- Fe2Se2S [C2]: SevenNet-0 (machine-learned potential) (remark: doubtful: it relaxed to a cell whose proportions differ from the given one's by over 8%) bulk modulus 74 GPa
- BaAg3In4 [P4/mmm], Rb substituting for Ba, 1 in 4: r2SCAN meta-GGA density of states within about 0.4 eV of the Fermi level 0.410 states/eV per atom
- Fe3 Ni1 P4 [No. 6]: r2SCAN meta-GGA elastic constant (C46) -4.9 GPa
- O5 Ta2 [No. 51], holes: HSE06 + spin-orbit coupling Seebeck coefficient at 900 K (doping 1e+18 per cm³) 751 μV/K, Seebeck coefficient at 900 K (doping 1e+19 per cm³) 553 μV/K, Seebeck coefficient at 900 K (doping 1e+20 per cm³) 357 μV/K, Seebeck coefficient at 900 K (doping 1e+21 per cm³) 183 μV/K
- C22H30N12O8Zn [No. 2]: r2SCAN + spin-orbit coupling valence spin splitting 0.00 meV, valence spin splitting coefficient α 0.00 eV Å, conduction spin splitting 0.00 meV, conduction spin splitting coefficient α 0.00 eV Å
- Fe3 Mg2 Sn1 [No. 166]: r2SCAN meta-GGA sizes of spin moments (with spin-orbit coupling, Fe) 2.74 μB
- Ga4 S1 Se3 [No. 26], sheet, 1 ML: HSE06+D3 cleavage energy 0.2 J/m2
- C13H23N3O3 [No. 1]: r2SCAN + spin-orbit coupling r2SCAN gap with the coupling 4.99 eV
- BaPd [Pnma]: r2SCAN meta-GGA plasma frequency 1.16 eV, rms Fermi velocity 3.12 ×10⁵ m/s, resistivity times mean free path 125 ×10⁻¹⁶ Ω m², lowest plasma frequency 1.08 eV, highest plasma frequency 1.29 eV, resistivity times mean free path along best axis 91.5 ×10⁻¹⁶ Ω m²
- Ba1 O6 Te1 Ti1 [No. 149]: r2SCAN meta-GGA field gradient Vzz (Ba) -9.77 ×10²¹ V/m², field gradient's asymmetry (Ba) 0.00, quadrupole coupling size (Ba) 55.7 MHz, highest NQR line (Ba) 27.9 MHz, field gradient Vzz (Ti) 1.14 ×10²¹ V/m², field gradient's asymmetry (Ti) 0.00
- Au1 Cl1 Cs1 Rb1 [No. 160]: r2SCAN+rVV10 mean Bader basin volume (Cs) 39.4 Å³, mean Bader basin volume (Rb) 29.3 Å³, mean Bader basin volume (Au) 50.6 Å³, mean Bader basin volume (Cl) 40.0 Å³
- Sc2ON [P4/nmm]: r2SCAN meta-GGA energy of formation -2.7 eV/atom